{"formula": "Rb₂CdSnTe₄", "sg": "I-42m, tetragonal", "xc": "PET-OMAD-S+D3(BJ) (machine-learned potential)", "cell volume [Å³]": 514.7, "number of formula units Z": 2}
{"formula": "Cr₃Pt₄Cu", "sg": "P4/mmm, tetragonal", "xc": "PBEsol", "remark": "not the ground state", "volume of the conventional unit cell (8 atoms) [Å³]": 105.4}
{"formula": "MgPd₂Al", "sg": "Fm-3m, cubic", "xc": "r2SCAN-L", "unit cell volume [Å³]": 239.1, "number of formula units Z": 4}
{"formula": "AlB2-type LuB2", "sg": "P6/mmm", "xc": "PBE", "cell volume (3 atoms) [Å³]": 33.62}